DFT results

r2SCAN+rVV10 gives Hg4TeSe2S (I-42m) (remark: has imaginary modes) a phonon ω_min (imaginary modes negative) of -6 1/cm. r2SCAN+SOC predicts that the (110) surface of Ti2MoAu (Fm-3m) (8.9 Å film) has a near-Fermi-level density of states (DOS, window half-width ≈ 0.2 eV) of 0.837 states/eV per atom. r²SCAN gives Eu(OH)At (Pnma, orthorhombic) an electric field gradient V_zz at At of 7.89 ×10²¹ V/m² and a η_Q(At) of 0.03. r²SCAN gives Ho₅Tl₃ (I4/mcm, tetragonal) a shear modulus G of 36.7 GPa, a modulus of elasticity of 91.9 GPa, a Poisson's coefficient ν of 0.25, a crystallographic density D_x of 10.6 g/cc, a modulus of hydrostatic compression of 60.0 GPa and a universal anisotropy of 1.1. HSE predicts that SrCuSeF (P4/nmm, tetragonal) ((001) in-plane biaxial strain of -0.75%) has a strong-absorption edge at α = 10 × 10⁴ cm⁻¹ of 3.535 eV, a R(589 nm) of 17.19 %, a refractive index at 589 nm of 2.416, an optical extinction coefficient at a wavelength of 589 nm of 0.000, a refractive index at 193 nm of 2.068 and an optical extinction coefficient at a wavelength of 193 nm of 1.253. r²SCAN gives rock salt ThP an absorptive part of the interband relative permittivity at 0.5 eV of 17, an absorptive part of the interband relative permittivity at 0.75 eV of 8.2, an absorptive part of the interband relative permittivity at 1 eV of 4.1, an absorptive part of the interband relative permittivity at 1.25 eV of 2.4, an absorptive part of the interband relative permittivity at 1.5 eV of 2.0 and an absorptive part of the interband relative permittivity at 2 eV of 2.6. HSE gives a (100)-oriented surface of SrMnNiGe₂ (I-4m2, tetragonal) (6.2 Å thick film) (remark: doubtful: it includes the strain energy of another functional's geometry) a γ_surf of 1.11 J m⁻². rVV10 gives a sheet of HfMoSn2Se8 (C2/m) (1 layer) (remark: not the ground state) an energy of cleavage of 0.42 J m⁻². r2SCAN + spin-orbit coupling predicts that SrMgSi (Pnma, orthorhombic) (remark: The undoped crystal's own electrons and holes change the coefficient by 10 μV/K or more up to 10¹⁸ per cm³ at 300 K, up to 10¹⁹ at 600 K and up to 10²⁰ at 900 K, and the second set's often at heavier doping and lower temperature too. Those values, of which some even have their sign reversed, hang on the gap, and on giving electrons and holes the same relaxation time. r2SCAN usually makes a gap too narrow. HSE06 gives these bands a gap of 0.35 eV) has an intrinsic carrier concentration n_i at T = 300 K of 1.3e+17 per cm³, an intrinsic carrier concentration n_i at T = 600 K of 4.3e+18 per cm³ and an intrinsic carrier concentration n_i at T = 900 K of 2.2e+19 per cm³. r²SCAN predicts that Li₇SbO₆ (R3, rhombohedral) has a powder d_eff of 0.42 pm/V, a largest nonlinear optical coefficient d with fundamental and second harmonic polarised in the same direction of 0.60 pm/V and a Miller coefficient of 0.053 pm/V. r²SCAN gives Cu₅(SeO₃)₄Cl₂ (P2₁/c, monoclinic) an enthalpy of formation of -0.79 eV atom⁻¹. DD-RSH-CAM gives a missing Mg atom (VMg) in pyrope garnet Mg₃Al₂Si₃O₁₂ a (0/2+) defect level above the top of the valence band of 1.80 eV, a (0/2+) defect level below the bottom of the conduction band of 7.44 eV, a (1−/0) defect level above the top of the valence band of 2.95 eV, a (1−/0) defect level below the bottom of the conduction band of 6.29 eV, a (2−/1−) defect level above the top of the valence band of 3.00 eV and a (2−/1−) defect level below the bottom of the conduction band of 6.25 eV. r2SCAN + spin-orbit coupling predicts that K₄CdAs₂ (R-3m, rhombohedral) (remark: The undoped crystal's own electrons and holes change the coefficient by 10 μV/K or more up to 10¹⁹ per cm³ at 900 K, and the second set's often at heavier doping and lower temperature too. Those values, of which some even have their sign reversed, hang on the gap, and on giving electrons and holes the same relaxation time. r2SCAN usually makes a gap too narrow. HSE06 gives these bands a gap of 1.28 eV) has a Seebeck coefficient S (undoped, DOS scattering, 600 K) of -786 μV/K and a Seebeck coefficient S (undoped, DOS scattering, 900 K) of -510 μV/K. r2SCAN+rVV10 shifted to the HSE06 gap gives Ag2PbF6 (P-1) a zero-frequency electronic refractive index of 2.28, a high-frequency dielectric constant ε_∞ of 5.19, a refractive index at 589 nm of 2.99, a Δn (long-wavelength limit) of 1.221, a birefringence Δn at 589 nm of 2.495 and a direct absorption onset at α = 1 μm⁻¹ of 2.45 eV. BEEF-vdW gives Tb₂BiO₂ (I4/mmm, tetragonal) a magnetic moment of 2.37 μB per atom. r2SCAN+rVV10 with HSE06 band edges predicts that F at the Se position (FSe) in As₂Se₃ (P-1, triclinic) (2i site, fractional coordinates 0.32, 0.78, 0.89, growth regime where this defect forms most readily) has a formation energy (charge +1, Fermi level at VBM) of 0.58 eV, a formation energy (charge 0, Fermi level at VBM) of 1.59 eV and a formation energy (charge -1, Fermi level at VBM) of 1.96 eV.